We ran DFT (LDA) on cesium cadmium tin telluride (Cs2Cd2SnTe4) (C2/m, monoclinic) and found that its conventional cell volume is 644.6 Å³, its number of atoms in the cell is 18 and its volume per atom is 35.81 Å³.
We ran DFT-r2SCAN on indium hafnium nitride (InHf3N5) (Cm, monoclinic) and found that its cell volume V (18 atoms) is 236.9 Å³.
When TaCuZn intermetallic (I4mm, tetragonal) is calculated with DFT-r2SCAN, the volume of the conventional unit cell is 85.86 Å³ and the number of atoms in the cell is 6.
We ran PET-OMAD-S (machine-learned potential) on IrRh3Al4 intermetallic (Im-3m, cubic) and found that its unit-cell volume (Z = 2) is 210.6 Å³ and its volume per atom is 13.16 Å³.
We ran PBE+U on Cr2Sb3Nb3O14 (R-3m, rhombohedral) and found that its unit cell volume (hexagonal axes) is 794.0 Å³ and its number of formula units Z is 3.
When yttrium iridium oxide (Y3IrO7) (Cmcm, orthorhombic) is calculated with SevenNet-0 (machine-learned potential), the volume of the unit cell is 577.8 Å³ and the number of atoms in the cell is 44.
We ran DFT-PBE on Y2Hf2O7 pyrochlore and found that its unit cell volume is 1165 Å³ and its number of formula units Z is 8.
We ran MS0 on Ag2In intermetallic (C2/c, monoclinic) and found that its unit cell volume (12 atoms) is 221.0 Å³.
We ran DFT-r2SCAN on Nb2V2GeSi (P4mm, tetragonal) and found that its unit cell volume is 89.94 Å³, its number of formula units Z is 1 and its volume per atom is 14.99 Å³.
When tantalum niobium carbide (TaNbC2) (P4/mmm, tetragonal) is calculated with DFT (LDA), the volume of the conventional unit cell is 42.99 Å³, the number of atoms in the cell is 4 and the volume per atom is 10.75 Å³.
We ran DFT-r2SCAN on LiRhSe2 (P-3m1) and found that its volume of the unit cell (4 atoms) is 71.91 Å³.
When lanthanum titanium aluminum oxide (La3TiAl2O9) (P-3m1, trigonal) is calculated with SevenNet-0 (machine-learned potential), the volume of the unit cell (Z = 1) is 172.6 Å³.
We ran EAM (force field) on TiTaCo6 intermetallic (P4/mmm, tetragonal) and found that its unit cell volume is 99.88 Å³, its number of atoms in the cell is 8 and its volume per atom is 12.49 Å³.
When Sr3Ca3As4P2 (P-62m) is calculated with DFT-HSE06, the cell volume is 334.2 Å³ and the number of formula units Z is 1.
When molybdenum niobium sulfide (MoNbS4) (Cmmm, orthorhombic) is calculated with DFT-r2SCAN, the conventional cell volume (Z = 2) is 233.0 Å³.
When SrAmHfTiO6 (F-43m) is calculated with r2SCAN+U, the volume of the conventional unit cell (40 atoms) is 517.2 Å³ and the volume per atom is 12.93 Å³.
When InAlO3 (P63/mmc) is calculated with DFT-PBE, the unit cell volume (10 atoms) is 112.5 Å³.
We ran r2SCAN+D3(BJ)-ATM on aluminum niobium oxide (AlNbO4) (F-43m, cubic) and found that its conventional cell volume (24 atoms) is 564.6 Å³.
We ran EAM (force field) on TaW7 intermetallic (P4/mmm, tetragonal) and found that its unit-cell volume (Z = 1) is 128.4 Å³ and its volume per atom is 16.05 Å³.
We ran DFT-PBEsol on potassium lithium copper chloride (KLiCu2Cl4) (I222, orthorhombic) and found that its volume of the conventional unit cell is 369.9 Å³ and its number of formula units Z is 2.
When strontium nickel tantalum oxide (Sr2NiTaO6) (I4/m, tetragonal) is calculated with DFT-r2SCAN, the cell volume (Z = 2) is 240.0 Å³ and the volume per atom is 12.00 Å³.
We ran HISS on cesium potassium palladium iodide (CsKPdI4) (Pmmm, orthorhombic) and found that its cell volume V is 332.8 Å³ and its number of atoms in the cell is 7.
When gallium indium arsenide (GaIn3As4) (P-3m1, trigonal) is calculated with CHGNet 0.3.0 (machine-learned potential), the conventional cell volume is 186.6 Å³ and the number of formula units Z is 1.
When actinium ruthenium cobalt oxide (AcRuCoO6) (P312, trigonal) is calculated with DFT-r2SCAN, the unit cell volume is 117.9 Å³ and the number of atoms in the cell is 9.